DFT results

β-sodium gallate was studied in a calculation of effective masses (r2SCAN on HSE06's structure, without spin-orbit coupling), where its mean hole mass in r2SCAN equals 5.09 mₑ, its density-of-states mass of the electrons equals 0.37 mₑ, its electron mass in the lightest direction equals 0.36 mₑ, its electron mass in the heaviest direction equals 0.39 mₑ, its electrons' distance to the next band at their edge equals 3.76 eV and its density-of-states mass of the holes equals 6.44 mₑ.
Within a calculation of effective masses (r2SCAN on HSE06's structure, without spin-orbit coupling), stannous tungstate (SnWO4) (I4_1/a, tetragonal) is found to have a mean hole mass in r2SCAN of 1.26 mₑ, a density-of-states mass of the electrons of 4.37 mₑ, an electron mass in the lightest direction of 0.69 mₑ, an electron mass in the heaviest direction of 17.32 mₑ, an electrons' distance to the next band at their edge of 0.59 eV and a density-of-states mass of the holes of 3.64 mₑ.
Within a calculation of effective masses (r2SCAN on HSE06's structure, without spin-orbit coupling), ordered Ga0.5Al0.5N (P3m1, trigonal) is found to have a mean hole mass in r2SCAN of 1.69 mₑ, a density-of-states mass of the electrons of 0.25 mₑ, an electron mass in the lightest direction of 0.25 mₑ, an electron mass in the heaviest direction of 0.26 mₑ, an electrons' distance to the next band at their edge of 2.84 eV and a density-of-states mass of the holes of 2.80 mₑ.
Within a calculation of effective masses (r2SCAN on HSE06's structure, without spin-orbit coupling), AgLi2NaSe2 (Ibam, orthorhombic) is found to have a mean hole mass in r2SCAN of 0.93 mₑ, a density-of-states mass of the electrons of 0.42 mₑ, an electron mass in the lightest direction of 0.35 mₑ, an electron mass in the heaviest direction of 0.49 mₑ, an electrons' distance to the next band at their edge of 0.41 eV and a density-of-states mass of the holes of 1.26 mₑ.
CaHgO2 (R-3m, rhombohedral) was studied in a calculation of effective masses (r2SCAN on HSE06's structure, without spin-orbit coupling), where its mean hole mass in r2SCAN equals 1.56 mₑ, its density-of-states mass of the electrons equals 0.80 mₑ, its electron mass in the lightest direction equals 0.36 mₑ, its electron mass in the heaviest direction equals 1.05 mₑ, its electrons' distance to the next band at their edge equals 3.78 eV and its density-of-states mass of the holes equals 2.82 mₑ.
Within a calculation of effective masses (r2SCAN on HSE06's structure, without spin-orbit coupling), ThSn2O4 (I4/mmm) is found to have a mean hole mass in r2SCAN of 0.81 mₑ, a density-of-states mass of the electrons of 0.32 mₑ, an electron mass in the lightest direction of 0.28 mₑ, an electron mass in the heaviest direction of 0.35 mₑ, an electrons' distance to the next band at their edge of 3.03 eV and a density-of-states mass of the holes of 2.78 mₑ.